DFT results

| Compound | Space group | Method | Result |
|---|---|---|---|
| ThPtGa | #189 | r²SCAN | unit cell volume 191.2 Å³; number of formula units Z 3 |
| BeCuGaS3 | #9 | GGA-PBEsol | cell volume V 403.5 Å³; number of formula units Z 4 |
| Ta5Mo2 | #166 | vdW-DF2 | unit-cell volume (hexagonal axes, Z = 3) 388.4 Å³ |
| PbMg16Cd7Te8Se16 | #6 | HSEsol | volume of the unit cell 1386 Å³; number of formula units Z 1; volume per atom 28.87 Å³ |
| LaMg2Bi2 | P-3m1 | r2SCAN+rVV10 | unit cell volume (Z = 1) 152.3 Å³; volume per atom 30.47 Å³ |
| WPd4Ag | #47 | EAM (force field) | unit cell volume 94.63 Å³; number of formula units Z 1 |
| SnSiO4 | #5 | LDA | conventional cell volume 376.6 Å³; number of formula units Z 4 |
| InGa3As4 | #8 | PBE+D3(BJ) | volume of the conventional unit cell 396.8 Å³; number of formula units Z 2; volume per atom 24.80 Å³ |
| Cd3Hg3S2Se4 | #156 | r2SCAN+D3(BJ)-ATM | cell volume (12 atoms) 332.1 Å³; volume per atom 27.67 Å³ |
| zinc-blende ZnSe | #216 | r²SCAN | unit-cell volume (Z = 4) 181.3 Å³ |
| alpha-LiFeO2-type LiInO2 | - | CHGNet 0.3.0 (machine-learned potential) | volume of the unit cell (16 atoms) 184.0 Å³ |
| CsAgO2 | #47 | LDA | cell volume (4 atoms) 72.16 Å³ |
| NbSiC2 | P3m1 | LDA | volume of the conventional unit cell 96.25 Å³; number of formula units Z 2; volume per atom 12.03 Å³ |
| Ti3TlC | #221 | GGA-PBEsol | unit cell volume 74.49 Å³; number of atoms in the cell 5 |
| HfTiS4 | #15 | r2SCAN+rVV10 | cell volume V 500.3 Å³; number of atoms in the cell 24 |
| beta-PbO | Pbcm | r2SCAN+D3(BJ) | unit cell volume 155.1 Å³; number of formula units Z 4 |
| VRu6Si5 | #65 | r²SCAN | conventional cell volume (Z = 2) 300.5 Å³; volume per atom 12.52 Å³ |
| HfZr2GeO8 | #38 | GGA-PBEsol | cell volume V 259.7 Å³; number of formula units Z 2; volume per atom 10.82 Å³ |
| Ba2CaZnO4 | #65 | r²SCAN | volume of the conventional unit cell 280.6 Å³; number of formula units Z 2; volume per atom 17.54 Å³ |
| Mn3Co4 | #166 | LDA | unit-cell volume (hexagonal axes) 205.1 Å³; number of formula units Z 3; volume per atom 9.765 Å³ |
| Sr2FeRuO6 | #225 | PET-OMat-S (machine-learned potential) | volume of the unit cell 496.2 Å³; number of formula units Z 4 |
| L12 ZnPt3 | #221 | GGA-PBE | unit cell volume (4 atoms) 60.62 Å³; volume per atom 15.15 Å³ |
| C18H30N4S2 | #2 | r2SCAN+rVV10 | volume of the unit cell 484.9 Å³; number of formula units Z 1 |
| Fe2P-type Pd2Ge | - | GGA-PBEsol | volume of the conventional unit cell (Z = 3) 132.3 Å³ |
| YZn2Al | #166 | r²SCAN | unit cell volume (hexagonal axes) 232.4 Å³; number of atoms in the cell 12; volume per atom 19.37 Å³ |
| In2B3N5 | #42 | rev-vdW-DF2 | cell volume V 461.4 Å³; number of atoms in the cell 40; volume per atom 11.53 Å³ |
| Pb4AlSb3O13 | #160 | r²SCAN | unit cell volume (hexagonal axes) 849.2 Å³; number of formula units Z 3 |
| PbAl2SnO6 | R3 | r²SCAN | volume of the unit cell (hexagonal axes, 30 atoms) 327.3 Å³ |
| Ho3RuPt2 | #123 | r²SCAN | cell volume 120.1 Å³; number of atoms in the cell 6 |
| TlAsTe2 | #227 | r2SCAN+rVV10 | unit-cell volume (64 atoms) 1905 Å³ |
| A15 Ta3Sn | - | LDA | cell volume V 141.9 Å³; number of atoms in the cell 8 |
| Rb2ZnCr2Se4 | #134 | r2SCAN+rVV10 | cell volume 481.7 Å³; number of formula units Z 2; volume per atom 26.76 Å³ |